First-principles data

formula; symmetry; method; cell volume V [Å³]; number of formula units Z
TlPbLaSe₆; I422; DFT (r2SCAN); 1025; 4